r2SCAN meta-GGA predicts that tetragonal ZrHfGe in No. 129 has a conventional cell volume (6 atoms) of 119.5 Å³.
HSE06 hybrid DFT predicts that HoAlO3 in Pnma has a conventional cell volume of 200.8 Å³ and a number of atoms in the cell of 20.
DFT (PBEsol) gives rhombohedral PtMo4 in No. 166 a unit cell volume (hexagonal axes, 15 atoms) of 229.9 Å³.
DFT (PBE) gives orthorhombic Ga9Pt2Y3 in No. 71 a unit cell volume (Z = 2) of 525.2 Å³.